orthorhombic FeTaSi in Pnma, #62 by r²SCAN => thermal expansion at 300 K (a) 5.3 ppm/K, thermal expansion at 300 K (b) 11.7 ppm/K, thermal expansion at 300 K (c) 3.7 ppm/K
Hf2TaRh in P4/mmm by r²SCAN => unscreened plasma energy of free electrons 4.86 eV, least unscreened plasma energy over polarisations 3.11 eV, lowest plasmon 19.48 eV, plasmonic quality −ε1/ε2 at 633 nm 0.36, sunlight absorbed by an opaque piece 37 %, daylight through a 10 nm film 29 %
rhombohedral Co₃TeO₈ in R3̄m, #166 by HSE => calculated least direct gap 2.12 eV
tetragonal Zn₄Ag₄Mg in I4/mmm, #139 by r²SCAN => width of hyperbolic range 0.00 eV, mean interband ε2 from 800 to 2500 nm 23
orthorhombic Ag₂CsBrCl₂ in Cmcm, #63 by r²SCAN => hole mass (harmonic mean over directions) 1.606 m_e
orthorhombic Ti₂GdO₅ in Pbam, #55 by r2SCAN+U => mean phonon frequency (Gd) 120 cm-1, mean phonon frequency (Ti) 324 cm-1, mean phonon frequency (O) 420 cm-1
tetragonal AgBiSe₂O₈ in I4̄, #82 by r2SCAN shifted to the HSE06 gap => refractive index at long wavelengths 2.07, electronic permittivity 4.29, refractive index at 589 nm 2.13, birefringence at long wavelengths 0.020, birefringence at 589 nm 0.018, Abbe number 24
monoclinic LuP₅O₁₄ in C2/c, #15 by r²SCAN => energy above hull 0.0 meV/atom, cohesive energy 5.57 eV/atom, density 3.65 g/cm³
monoclinic Sn₂Au₈Ge in C2/m, #12 by r²SCAN => plasma frequency 5.33 eV, rms Fermi velocity 8.15 ×10⁵ m/s, resistivity times mean free path 15.2 ×10⁻¹⁶ Ω m², lowest plasma frequency 4.62 eV, highest plasma frequency 6.20 eV, resistivity times mean free path along best axis 12.0 ×10⁻¹⁶ Ω m²
monoclinic VMgBiO₅ in P2₁/c, #14, Cr atom occupying a Mg lattice site by HSE (remark: further charges may be stable) => transition level above valence band (+2/+1) 0.58 eV, transition level below conduction band (+2/+1) 3.82 eV, transition level above valence band (+1/0) 3.73 eV, transition level below conduction band (+1/0) 0.67 eV
monoclinic LiMnAsO₇C in P2₁, #4 by r2SCAN+U => volume 12.7 Å³/atom
SrAg2Au in R3m by GGA-PBEsol => energy of formation -0.31 eV/atom